Calculated properties

Q: What does r²SCAN+rVV10 shifted to the HSE06 gap give for phosphorus(III) chloride (PCl3) [#62]?
A: The direct absorption onset at α = 1 μm⁻¹ is 4.90 eV, the calculated onset–gap separation (E_onset − E_gap) is 0.02 eV, the direct absorption onset at α = 10 μm⁻¹ is 5.09 eV, the optical absorption coefficient for vertical transitions at a wavelength of 589 nm is 0.00 per μm and the ideal PCE at 0.5 μm absorber thickness (direct transitions only) is 0.0 %.

Task: estimate the r²SCAN shifted to the HSE06 gap result for LiSrNb2O6F [I-4m2].
Answer: direct absorption onset at α = 1 μm⁻¹ 4.16 eV, calculated onset–gap separation (E_onset − E_gap) 0.77 eV, direct absorption onset at α = 10 μm⁻¹ 4.44 eV, optical absorption coefficient for vertical transitions at a wavelength of 589 nm 0.00 per μm and ideal PCE at 0.5 μm absorber thickness (direct transitions only) 0.0 %

Q: What does r²SCAN+rVV10 shifted to the HSE06 gap give for C7H19Cl2CuN3 [#2]?
A: The direct absorption onset at α = 1 μm⁻¹ is 3.40 eV, the calculated onset–gap separation (E_onset − E_gap) is 0.02 eV, the direct absorption onset at α = 10 μm⁻¹ is 3.41 eV, the optical absorption coefficient for vertical transitions at a wavelength of 589 nm is 0.00 per μm and the ideal PCE at 0.5 μm absorber thickness (direct transitions only) is 0.8 %.

Q: What does r²SCAN shifted to the HSE06 gap give for CsYbP2O7 [#14]?
A: The direct absorption onset at α = 1 μm⁻¹ is 4.95 eV, the calculated onset–gap separation (E_onset − E_gap) is 0.01 eV, the direct absorption onset at α = 10 μm⁻¹ is 11.20 eV, the optical absorption coefficient for vertical transitions at a wavelength of 589 nm is 0.00 per μm and the ideal PCE at 0.5 μm absorber thickness (direct transitions only) is 0.0 %.

Task: estimate the r²SCAN+U shifted to the HSE06 gap result for Ca4MnO5 [#87].
Answer: direct absorption onset at α = 1 μm⁻¹ 5.02 eV, calculated onset–gap separation (E_onset − E_gap) 0.59 eV, direct absorption onset at α = 10 μm⁻¹ 5.93 eV, optical absorption coefficient for vertical transitions at a wavelength of 589 nm 0.00 per μm and ideal PCE at 0.5 μm absorber thickness (direct transitions only) 0.0 %

Task: estimate the r²SCAN shifted to the HSE06 gap result for K3Li2PbF9 [P-3m1].
Answer: direct absorption onset at α = 1 μm⁻¹ 4.58 eV, calculated onset–gap separation (E_onset − E_gap) 0.69 eV, direct absorption onset at α = 10 μm⁻¹ 5.17 eV, optical absorption coefficient for vertical transitions at a wavelength of 589 nm 0.00 per μm and ideal PCE at 0.5 μm absorber thickness (direct transitions only) 0.0 %

Q: What does r²SCAN shifted to the HSE06 gap give for FrBeF3 [#62]?
A: The direct absorption onset at α = 1 μm⁻¹ is 8.49 eV, the calculated onset–gap separation (E_onset − E_gap) is 0.26 eV, the direct absorption onset at α = 10 μm⁻¹ is 9.41 eV, the optical absorption coefficient for vertical transitions at a wavelength of 589 nm is 0.00 per μm and the ideal PCE at 0.5 μm absorber thickness (direct transitions only) is 0.0 %.

Q: What does r²SCAN+U shifted to the HSE06 gap give for Ge3MoF9 [#9]?
A: The direct absorption onset at α = 1 μm⁻¹ is 4.41 eV, the calculated onset–gap separation (E_onset − E_gap) is 0.20 eV, the direct absorption onset at α = 10 μm⁻¹ is 5.13 eV, the optical absorption coefficient for vertical transitions at a wavelength of 589 nm is 0.00 per μm and the ideal PCE at 0.5 μm absorber thickness (direct transitions only) is 0.0 %.

Task: estimate the r²SCAN+U shifted to the HSE06 gap result for Ra4CaMn2MoO12 [#160].
Answer: direct absorption onset at α = 1 μm⁻¹ 3.40 eV, calculated onset–gap separation (E_onset − E_gap) 0.06 eV, direct absorption onset at α = 10 μm⁻¹ 3.91 eV, optical absorption coefficient for vertical transitions at a wavelength of 589 nm 0.00 per μm and ideal PCE at 0.5 μm absorber thickness (direct transitions only) 1.7 %

Task: estimate the r²SCAN shifted to the HSE06 gap result for Ca5PbS6 [#12].
Answer: direct absorption onset at α = 1 μm⁻¹ 3.88 eV, calculated onset–gap separation (E_onset − E_gap) 0.54 eV, direct absorption onset at α = 10 μm⁻¹ 4.47 eV, optical absorption coefficient for vertical transitions at a wavelength of 589 nm 0.00 per μm and ideal PCE at 0.5 μm absorber thickness (direct transitions only) 0.2 %

Q: What does r²SCAN+rVV10 shifted to the HSE06 gap give for C10H13N5OS [#5]?
A: The direct absorption onset at α = 1 μm⁻¹ is 4.07 eV, the calculated onset–gap separation (E_onset − E_gap) is 0.07 eV, the direct absorption onset at α = 10 μm⁻¹ is 4.09 eV, the optical absorption coefficient for vertical transitions at a wavelength of 589 nm is 0.00 per μm and the ideal PCE at 0.5 μm absorber thickness (direct transitions only) is 0.0 %.

Q: What does r²SCAN+rVV10 shifted to the HSE06 gap give for CsAuSiS3 [#12]?
A: The direct absorption onset at α = 1 μm⁻¹ is 3.58 eV, the calculated onset–gap separation (E_onset − E_gap) is 0.73 eV, the direct absorption onset at α = 10 μm⁻¹ is 4.17 eV, the optical absorption coefficient for vertical transitions at a wavelength of 589 nm is 0.00 per μm and the ideal PCE at 0.5 μm absorber thickness (direct transitions only) is 1.0 %.

Task: estimate the r²SCAN+rVV10 shifted to the HSE06 gap result for NaGaSeS [#9].
Answer: direct absorption onset at α = 1 μm⁻¹ 3.40 eV, calculated onset–gap separation (E_onset − E_gap) 0.12 eV, direct absorption onset at α = 10 μm⁻¹ 4.29 eV, optical absorption coefficient for vertical transitions at a wavelength of 589 nm 0.00 per μm and ideal PCE at 0.5 μm absorber thickness (direct transitions only) 1.7 %

Task: estimate the r²SCAN+rVV10 shifted to the HSE06 gap result for Sb(N3)3 [P-1].
Answer: direct absorption onset at α = 1 μm⁻¹ 3.93 eV, calculated onset–gap separation (E_onset − E_gap) 0.65 eV, direct absorption onset at α = 10 μm⁻¹ 4.21 eV, optical absorption coefficient for vertical transitions at a wavelength of 589 nm 0.00 per μm and ideal PCE at 0.5 μm absorber thickness (direct transitions only) 0.6 %

Task: estimate the r²SCAN+rVV10 shifted to the HSE06 gap result for C18H19BrO2 [#4].
Answer: direct absorption onset at α = 1 μm⁻¹ 3.81 eV, calculated onset–gap separation (E_onset − E_gap) 0.08 eV, direct absorption onset at α = 10 μm⁻¹ 4.42 eV, optical absorption coefficient for vertical transitions at a wavelength of 589 nm 0.00 per μm and ideal PCE at 0.5 μm absorber thickness (direct transitions only) 0.2 %

Task: estimate the r²SCAN+U shifted to the HSE06 gap result for NaMnAsO4 [#62].
Answer: direct absorption onset at α = 1 μm⁻¹ 4.27 eV, calculated onset–gap separation (E_onset − E_gap) 0.66 eV, direct absorption onset at α = 10 μm⁻¹ 5.73 eV, optical absorption coefficient for vertical transitions at a wavelength of 589 nm 0.00 per μm and ideal PCE at 0.5 μm absorber thickness (direct transitions only) 0.0 %

Task: estimate the r²SCAN shifted to the HSE06 gap result for Na2BeCl4 [Pnma].
Answer: direct absorption onset at α = 1 μm⁻¹ 7.16 eV, calculated onset–gap separation (E_onset − E_gap) 0.17 eV, direct absorption onset at α = 10 μm⁻¹ 7.79 eV, optical absorption coefficient for vertical transitions at a wavelength of 589 nm 0.00 per μm and ideal PCE at 0.5 μm absorber thickness (direct transitions only) 0.0 %

Q: What does r²SCAN+rVV10 shifted to the HSE06 gap give for Cs2BeBr4 [Pnma]?
A: The direct absorption onset at α = 1 μm⁻¹ is 6.16 eV, the calculated onset–gap separation (E_onset − E_gap) is 0.22 eV, the direct absorption onset at α = 10 μm⁻¹ is 6.84 eV, the optical absorption coefficient for vertical transitions at a wavelength of 589 nm is 0.00 per μm and the ideal PCE at 0.5 μm absorber thickness (direct transitions only) is 0.0 %.

Task: estimate the r²SCAN+rVV10 shifted to the HSE06 gap result for C8H9BrO2 [Pnma].
Answer: direct absorption onset at α = 1 μm⁻¹ 4.82 eV, calculated onset–gap separation (E_onset − E_gap) 0.28 eV, direct absorption onset at α = 10 μm⁻¹ 4.95 eV, optical absorption coefficient for vertical transitions at a wavelength of 589 nm 0.00 per μm and ideal PCE at 0.5 μm absorber thickness (direct transitions only) 0.0 %

Q: What does r²SCAN shifted to the HSE06 gap give for Rb2CuF5 [#123]?
A: The direct absorption onset at α = 1 μm⁻¹ is 4.24 eV, the calculated onset–gap separation (E_onset − E_gap) is 0.65 eV, the direct absorption onset at α = 10 μm⁻¹ is 4.27 eV, the optical absorption coefficient for vertical transitions at a wavelength of 589 nm is 0.00 per μm and the ideal PCE at 0.5 μm absorber thickness (direct transitions only) is 0.0 %.

Q: What does r²SCAN+rVV10 shifted to the HSE06 gap give for RbLi2AcBr6 [#148]?
A: The direct absorption onset at α = 1 μm⁻¹ is 5.81 eV, the calculated onset–gap separation (E_onset − E_gap) is 0.02 eV, the direct absorption onset at α = 10 μm⁻¹ is 6.21 eV, the optical absorption coefficient for vertical transitions at a wavelength of 589 nm is 0.00 per μm and the ideal PCE at 0.5 μm absorber thickness (direct transitions only) is 0.0 %.

Task: estimate the r²SCAN shifted to the HSE06 gap result for AlTc3O12 [#161].
Answer: direct absorption onset at α = 1 μm⁻¹ 4.71 eV, calculated onset–gap separation (E_onset − E_gap) 0.03 eV, direct absorption onset at α = 10 μm⁻¹ 4.78 eV, optical absorption coefficient for vertical transitions at a wavelength of 589 nm 0.00 per μm and ideal PCE at 0.5 μm absorber thickness (direct transitions only) 0.0 %

Q: What does r²SCAN shifted to the HSE06 gap give for LiBiP2O7 [P21]?
A: The direct absorption onset at α = 1 μm⁻¹ is 5.90 eV, the calculated onset–gap separation (E_onset − E_gap) is 0.11 eV, the direct absorption onset at α = 10 μm⁻¹ is 5.97 eV, the optical absorption coefficient for vertical transitions at a wavelength of 589 nm is 0.00 per μm and the ideal PCE at 0.5 μm absorber thickness (direct transitions only) is 0.0 %.

Q: What does r²SCAN+rVV10 shifted to the HSE06 gap give for C10H16N6O6 [#14]?
A: The direct absorption onset at α = 1 μm⁻¹ is 5.41 eV, the calculated onset–gap separation (E_onset − E_gap) is 0.07 eV, the direct absorption onset at α = 10 μm⁻¹ is 6.55 eV, the optical absorption coefficient for vertical transitions at a wavelength of 589 nm is 0.00 per μm and the ideal PCE at 0.5 μm absorber thickness (direct transitions only) is 0.0 %.